Simulation summary

triclinic Lu2Y2Hf3O12 in P-1 by DFT (PBE) -> unit cell volume (Z = 1) 250.2 Å³, volume per atom 13.17 Å³
HfNi12Zn3 in P4/mmm by r2SCAN meta-GGA -> unit cell volume (Z = 1) 182.7 Å³, volume per atom 11.42 Å³
monoclinic Ta2W2Cu in C2/m by r2SCAN+SOC -> unit cell volume 161.0 Å³, number of atoms in the cell 10, volume per atom 16.10 Å³
LuPdCd in P-62m by r2SCAN meta-GGA -> unit cell volume (Z = 3) 185.3 Å³
Ta2Nb4As3P3 in Cm by PET-OMAD-S (machine-learned potential) -> unit cell volume (Z = 2) 392.3 Å³
monoclinic In3Ga2AlAs6 in Cm by r2SCAN meta-GGA -> unit cell volume (24 atoms) 612.7 Å³, volume per atom 25.53 Å³
cubic PtSnTe in P2_13 by r2SCAN meta-GGA -> unit cell volume (Z = 4) 280.2 Å³
ilmenite-type ZnSiO3 in R-3 by DFT (PBE) -> unit cell volume (hexagonal axes, Z = 6) 279.6 Å³, volume per atom 9.320 Å³
RbLa2Br7 in Cmmm by r2SCAN+rVV10 -> unit cell volume 795.6 Å³, number of formula units Z 2
triclinic FeRh2Te4 in P-1 by PET-OMat-S (machine-learned potential) -> unit cell volume 157.9 Å³, number of formula units Z 1
trigonal AlB2As3 in P3m1 by DFT-LDA -> unit cell volume (Z = 1) 96.63 Å³
VNiSi in P-62m by DFT (PBEsol) (remark: not the ground state) -> unit cell volume (9 atoms) 107.0 Å³
AuCu3-type Pu3Ga by r2SCAN meta-GGA (remark: not the ground state) -> unit cell volume 98.49 Å³, number of atoms in the cell 4, volume per atom 24.62 Å³
monoclinic MnAlB in C2/m by r2SCAN meta-GGA -> unit cell volume (Z = 4) 123.4 Å³
tetragonal HfTiGa2 in P4/mmm by DFT (PBEsol) -> unit cell volume 65.78 Å³, number of formula units Z 1
LaAcCuO4 in I4mm by r2SCAN+U -> unit cell volume (14 atoms) 197.0 Å³, volume per atom 14.07 Å³
orthorhombic Cs2Sn2Br5I in Amm2 by DFT-LDA -> unit cell volume (20 atoms) 752.2 Å³
tetragonal Ag4Mg5Tl in P4/mmm by PET-OMat-S (machine-learned potential) -> unit cell volume (Z = 1) 197.0 Å³
rhombohedral CdZnSSe in R3m by PET-MAD-S 1.6 (machine-learned potential) -> unit cell volume (hexagonal axes) 287.8 Å³, number of formula units Z 3, volume per atom 23.99 Å³
tetragonal K2Au in I4/mcm by r2SCAN meta-GGA -> unit cell volume (12 atoms) 485.4 Å³, volume per atom 40.45 Å³
Cu2GaAlO4 in P-3m1 by r2SCAN meta-GGA -> unit cell volume (8 atoms) 83.28 Å³
trigonal CaZn2BiSb in P3m1 by r2SCAN+rVV10 -> unit cell volume 129.9 Å³, number of formula units Z 1
Sr3Ta2O8 in R-3m by DFT (PBEsol) -> unit cell volume (hexagonal axes) 607.4 Å³, number of atoms in the cell 39
ZrAu2Zn in Fm-3m by r2SCAN meta-GGA -> unit cell volume 284.5 Å³, number of formula units Z 4
trigonal V2WO8 in P-3m1 by r2SCAN+D4 -> unit cell volume 151.7 Å³, number of formula units Z 1, volume per atom 13.79 Å³
tetragonal MgZn8 in I4/mmm by HSE06 hybrid DFT -> unit cell volume (18 atoms) 283.8 Å³
SrAu2Ge2 in I4/mmm by TPSS -> unit cell volume (10 atoms) 224.5 Å³, volume per atom 22.45 Å³
Mg3Cd3Zn2S8 in C2/m by r2SCAN meta-GGA -> unit cell volume 585.2 Å³, number of formula units Z 2, volume per atom 18.29 Å³
monoclinic Pb2VO2(SeO3)2Cl in P2_1 by AM05 -> unit cell volume 452.5 Å³, number of atoms in the cell 28
LaGa2 in P6/mmm by r2SCAN+SOC -> unit cell volume (3 atoms) 71.73 Å³
B1 SiC by DFT (PBEsol) -> unit cell volume (Z = 4) 65.75 Å³
C8H20AgBiI5N in P-1 by r2SCAN+rVV10 -> unit cell volume 1007 Å³, number of formula units Z 2, volume per atom 13.99 Å³